- AlGdO3 perovskite (Pnma, No. 62): r2SCAN0 shear modulus of a randomly oriented polycrystal 132 GPa, polycrystalline elastic modulus E 328 GPa, polycrystalline Poisson's ratio ν 0.245, elastic stiffness coefficient c11 322 GPa, elastic stiffness coefficient c12 129 GPa, elastic stiffness coefficient c13 126 GPa; vs lab value: shear modulus = 120 GPa (perovskite, isotropic aggregate value)